Calculated properties

Compound, Space group, Functional, rms Fermi velocity [×10⁶ m/s], Logarithmic average phonon frequency ω_log [meV], α²F(ω)/ω-weighted RMS phonon energy [meV], λ⟨ω²⟩ [meV²], Median phonon energy weighted by α²F(ω)/ω [meV], ħω_max [meV]
intermetallic La2Mg4RuAg, Amm2, r²SCAN, 0.35, 11, 15, 110, 9.7, 34
hexagonal tantalum disilicide, -, r²SCAN, 0.50, 24, 29, 320, 20, 52